Computed values

Nb₂TaN₃ (C2/m, #12) by PET-MAD-S 1.6 (machine-learned potential) -> cell volume per atom 10.8 Å³ per atom
Ba5In4Te4S7 (Imm2) by r²SCAN+rVV10 -> mass per unit volume 4.94 g/cm³, ΔE vs. competing phases 2 meV per atom, cohesion energy 4.23 eV atom⁻¹